At the MGGAC level, C10H12P2O4 in P-1 shows an electron effective mass of 1.57 mₑ.

At the r2SCAN meta-GGA level, ZrRuSi2 (zirconium ruthenium silicide) in Cmcm shows a B_0 of 187 GPa.

According to r2SCAN meta-GGA, YScSi (yttrium scandium silicide) in I4/mmm has a frequency of the lowest Γ-point optical mode (negative values denote imaginary frequencies) of 119.4 1/cm.

At the r2SCAN meta-GGA level, KLi6ZrO6 in R-3m shows an EFG V_zz (K) of -0.17 ×10²¹ V/m², an EFG asymmetry (K) of 0.00, a K quadrupolar coupling magnitude of 0.241 MHz, a max. NQR freq. (K) of 0.121 MHz, an EFG V_zz (Li) of 0.22 ×10²¹ V/m² and an EFG asymmetry (Li) of 0.26.

At the HSE06 (with r2SCAN's spin-orbit coupling added) level, Pb2OF2 in P42/nmc (gap: HSE06, wavelength: 589, thickness: 500) shows a calculated SOC-corrected band gap of 3.70 eV and a calculated offset of the smallest direct gap above the band gap in the presence of spin-orbit interaction of 0.19 eV.

According to r2SCAN+rVV10, Mg17OsS18 (magnesium osmium sulfide) in Pmmm has a ΔE_f of -1.56 eV/atom.

At the r2SCAN+rVV10 level, AgTa2S4 (silver tantalum sulfide) in P3m1 shows a mean Bader basin volume V_Bader of Ag of 19.4 Å3, a mean Bader basin volume V_Bader of Ta of 12.9 Å3 and a mean Bader basin volume V_Bader of S of 21.3 Å3.

At the r2SCAN meta-GGA level, Ca6Au3Ge5 (calcium gold germanide) in Cm shows a volume per atom of 23.4 Å³/atom.

According to r2SCAN meta-GGA, Ca2GdRuO6 (calcium gadolinium ruthenium oxide) in Pc has a gadolinium 5d occupation number per atom of 1.2, a Gd 5d-band center vs. VBM (occupied states) of -3.01 eV, a gadolinium 4f occupation number per atom of 7.1, a Gd 4f-band center vs. VBM (occupied states) of -3.06 eV, a ruthenium 4d occupation number per atom of 5.5 and a Ru 4d-band center vs. VBM (occupied states) of -4.12 eV.

At the MACE-MPA-0 (machine-learned potential) level, MoPd4 in I4/m (+1% biaxial strain in the (001) plane) shows a volume per atom of 15.4 Å³/atom.

According to r2SCAN+rVV10, Cs3Pu2ZrSe6 in C2/m has a volume per atom of 31.9 Å³/atom.

At the HSE06 hybrid DFT level, La2Al2Ge3 (lanthanum aluminum germanide) in C2/m shows a calculated band gap of 0.00 eV.

At the r2SCAN meta-GGA level, intermetallic Cr2MnCo in P4mm shows a ΔE_f of 0.00 eV/atom.

According to r2SCAN+rVV10, the 119Sn Mössbauer resonance in Y4SnSb2 (yttrium tin antimonide) in I-42d has a δ(Sn) relative to CaSnO3 or SnO2 of 1.80 mm/s, a QS(Sn) of -0.49 mm/s, an EFG V_zz (Sn) of 5.86 ×10²¹ V/m² and an EFG asymmetry (Sn) of 0.00.

At the r2SCAN+rVV10 level, a cubic Nb3Al2C(100)/fcc Ni(100) junction shows an interface separation energy of 4.63 J/m^2, a shortest interatomic distance across the interface of 1.92 Å and a work function difference (film minus the substrate) of -0.94 eV.

According to r2SCAN meta-GGA, NiRh3Ga in Cmcm has a spontaneous magnetization of 0.22 T and a spin polarisation at the Fermi level of 2 %.

At the r2SCAN+rVV10 level, SrLaAgTe3 (strontium lanthanum silver telluride) in Cmcm shows an EFG V_zz (Ag) of 2.13 ×10²¹ V/m², an EFG asymmetry (Ag) of 0.64, an EFG V_zz (Sr) of -2.81 ×10²¹ V/m², an EFG asymmetry (Sr) of 0.15, a Sr quadrupolar coupling magnitude of 20.7 MHz and a max. NQR freq. (Sr) of 3.44 MHz.

At the r2SCAN meta-GGA level, the (21-30) face of Na3Ca3InP4 (sodium calcium indium phosphide) in P63mc (Na (out of NaCa) termination above Ca, Na (out of NaInP), P, P, NaCa, P, InP (out of NaInP), Ca (out of NaCa) and NaCa) shows a γ_surf of 0.54 J/m^2.

At the r2SCAN meta-GGA level, intermetallic Y2Pd3PtAl2 in P3m1 shows a reflectivity (450 nm) of 36 %, a reflectivity (550 nm) of 48 %, a reflectivity (633 nm) of 67 % and a reflectivity (650 nm) of 68 %.

According to r2SCAN+rVV10, ZnGa2Te3S in P1 has a mean Bader basin volume V_Bader of Zn of 16.1 Å3, a mean Bader basin volume V_Bader of Ga of 16.6 Å3, a mean Bader basin volume V_Bader of Te of 38.5 Å3 and a mean Bader basin volume V_Bader of S of 29.2 Å3.

According to r2SCAN with HSE06 band edges, the As_Si defect in orthorhombic Ba2SiO4 in Pnma (growth conditions most conducive to defect formation) has a defect formation energy of the +1 charge state for E_F at the valence band edge of -3.03 eV, a defect formation energy of the 0 charge state for E_F at the valence band edge of 1.40 eV, a defect formation energy of the -1 charge state for E_F at the valence band edge of 5.13 eV, a defect formation energy of the -2 charge state for E_F at the valence band edge of 10.87 eV and a defect formation energy of the -3 charge state for E_F at the valence band edge of 15.93 eV.

At the r2SCAN+rVV10 level, the (100) face of Na2SrCoO4 (sodium strontium cobalt oxide) in I-4 (thickness t = 8.5 Å) shows an E_vac − E_VBM of 5.19 eV.

At the r2SCAN+rVV10 level, ScCl3 (scandium chloride) in R-3 (T/K = 300) shows a lattice contribution to the thermal conductivity parallel to a of 3.6 W/m-K, a κ_ph ∥ b of 3.6 W/m-K and a κ_L along c of 0.82 W/m-K.

According to HSE06 hybrid DFT, CuPdBr4 (copper palladium bromide) in C2/m has a max. abs. magnetic moment per Cu atom (within atomic spheres) of 0.55 μB and a max. abs. magnetic moment per Br atom (within atomic spheres) of 0.15 μB.

At the SevenNet-l3i5 (machine-learned potential) level, a neutral Pt vacancy in Rh3Pt in P63/mmc (24-atom cell, Pt-rich) shows a formation enthalpy of 1.11 eV.

According to r2SCAN meta-GGA, intermetallic Y2Cu16Zn in R3m has a resistivity × MFP, worst axis of 12.4 ×10⁻¹⁶ Ω m².

At the r2SCAN+rVV10 level, monolayer MoS2 on HfTe2 shows an unrelaxed work of separation W_sep of 0.264 J/m^2, an equilibrium interlayer distance d_eq of 3.51 Å, a contact work function of 4.89 eV and a vacuum level shift on adding the 2D layer of 0.0401 eV.

At the HSE06 hybrid DFT level, the Zr_Cu defect in CuInZrSe3 (copper indium zirconium selenide) in Cmcm (remark: further charges may be stable) shows a (2+/3+) defect level above the top of the valence band of 0.56 eV, a (2+/3+) defect level below the bottom of the conduction band of 0.23 eV, a (+/2+) defect level above the top of the valence band of 0.67 eV, a (+/2+) defect level below the bottom of the conduction band of 0.12 eV, a (0/+) defect level above the top of the valence band of 0.79 eV and a (0/+) defect level below the bottom of the conduction band of 0.00 eV.

According to HSE06 hybrid DFT, C18H22Cl4N10O3Re2 in C2/m has a calculated band gap of 2.65 eV.

At the r2SCAN+U level, NiPtTaO6 (nickel platinum tantalum oxide) in P42nm shows a Ni magnetic moment of 1.74 μB and a Pt magnetic moment of 0.27 μB.

At the r2SCAN meta-GGA level, Si (T/K = 600) shows a heat-carrier mean free path (median) of 140 nm, a median group velocity of heat-carrying phonons of 4.8 km s⁻¹ and a median lifetime of the phonons responsible for heat conduction of 26 ps.

At the r2SCAN+SOC level, valence-band holes in SrMo2O4(AsO4)2 in P21/c (remark: The holes are so heavy that they may hop rather than move in bands, which the calculation assumes) shows a 300 K Seebeck coefficient when doped to 1e+18 carriers per cubic centimeter of 762 μV K⁻¹, a 300 K Seebeck coefficient when doped to 1e+19 carriers per cubic centimeter of 564 μV K⁻¹, a 300 K Seebeck coefficient when doped to 1e+20 carriers per cubic centimeter of 365 μV K⁻¹ and a 300 K Seebeck coefficient when doped to 1e+21 carriers per cubic centimeter of 163 μV K⁻¹.